DFT results

Sr2TiO9P2 in Cc, monoclinic, interstitial H atom (H_i) by DD-RSH-CAM (remark: further charges may be stable) -> transition level above valence band (+1/0) 4.01 eV
strontium indium phosphide (Sr3In2P4) in Pnnm, orthorhombic, C substitutional on P (CP), Wyckoff position 4g (0.24, 0.57, 0) by HSE06 -> transition level above valence band (0/-1) 0.66 eV, transition level below conduction band (0/-1) 0.67 eV
Te4O9 in R-3, Te vacancy, site 18f at 0.02 0.28 0.58 by r²SCAN+rVV10 with HSE06 band edges (remark: further charges may be stable) -> transition level above valence band (+3/+2) 0.49 eV, transition level below conduction band (+3/+2) 3.09 eV, transition level above valence band (+2/+1) 1.12 eV, transition level below conduction band (+2/+1) 2.45 eV, transition level above valence band (+1/0) 1.20 eV, transition level below conduction band (+1/0) 2.37 eV
AgBSe2 in I-42d, tetragonal, B-site vacancy (VB) by HSE06 -> transition level above valence band (+1/0) 0.60 eV, transition level below conduction band (+1/0) 2.02 eV
ZnTe in F-43m, Li on Zn's site by r²SCAN+rVV10 with HSE06 band edges -> transition level above valence band (0/-1) 0.07 eV, transition level below conduction band (0/-1) 2.25 eV [experiment: ZnTe (F-43m): defect level above the valence band = 0.0605 eV (for Li, acceptor)]
magnesium mercury sulfide (MgHg2S3) in Cmc2_1, orthorhombic, S-site vacancy (VS), Wyckoff position 8b at (0.16, 0.33, 0.88) by DD-RSH-CAM -> transition level above valence band (+2/0) 1.48 eV, transition level below conduction band (+2/0) 0.72 eV
BeGeN2 in Pna2_1, orthorhombic, Ge on the N site (GeN), 4a position with (x, y, z) = (0.09, 0.63, 0.39) by DD-RSH-CAM (remark: further charges may be stable) -> transition level above valence band (0/-1) 3.42 eV, transition level below conduction band (0/-1) 2.25 eV
SrCaMgSbAs in Cmc21, La on Sr's site by HSE06 -> transition level above valence band (+1/0) 1.54 eV, transition level below conduction band (+1/0) 0.02 eV
tantalum vanadium oxide (Ta9VO25) in I-4, tetragonal, O-site vacancy (v_O), Wyckoff position 8g (0.18, 0.78, 0.01) by r²SCAN with HSE06 band edges (remark: further charges may be stable) -> transition level above valence band (+2/+1) 3.12 eV, transition level below conduction band (+2/+1) 0.93 eV
low-temperature WLa2O6, O-site vacancy (VO), 4a position with (x, y, z) = (0.17, 0.3, 0.25) by HSE06 (remark: further charges may be stable) -> transition level above valence band (+2/+1) 3.88 eV, transition level below conduction band (+2/+1) 0.87 eV, transition level above valence band (+1/0) 4.13 eV, transition level below conduction band (+1/0) 0.61 eV
Ga2Ag2TeS3 in C2, monoclinic, Ag-site vacancy (VAg) by DD-RSH-CAM (remark: further charges may be stable) -> transition level above valence band (0/-1) 0.30 eV, transition level below conduction band (0/-1) 2.03 eV
Ga4HgP4Se in R3m, rhombohedral, N substitutional on Se (NSe) by r²SCAN with HSE06 band edges -> transition level above valence band (0/-1) 0.05 eV, transition level below conduction band (0/-1) 1.58 eV
magnesium metaphosphate in C2/c, monoclinic, F substitutional on O (FO), Wyckoff site 8f, x = 0.03, y = 0.38, z = 0.4 by DD-RSH-CAM -> transition level above valence band (+1/-1) 7.19 eV, transition level below conduction band (+1/-1) 3.51 eV
barium silver gold oxide (Ba4AgAuO6) in Cmcm, orthorhombic, Au-site vacancy (VAu) by HSE06 -> transition level above valence band (+2/+1) 0.23 eV, transition level below conduction band (+2/+1) 2.83 eV, transition level above valence band (+1/0) 0.67 eV, transition level below conduction band (+1/0) 2.39 eV, transition level above valence band (0/-1) 1.23 eV, transition level below conduction band (0/-1) 1.83 eV
strontium magnesium antimonide (Sr2MgSb2) in Cmc2_1, orthorhombic, Li substitutional on Sr (LiSr), 4a position with (x, y, z) = (0, 0.03, 0) by r²SCAN+rVV10 with HSE06 band edges -> transition level above valence band (0/-1) 0.05 eV, transition level below conduction band (0/-1) 1.32 eV
ordered BeTe0.6Se0.4 in I-4m2, tetragonal, native Se interstitial (Se_i) by HSE06 -> transition level above valence band (0/-2) 2.50 eV, transition level below conduction band (0/-2) 0.15 eV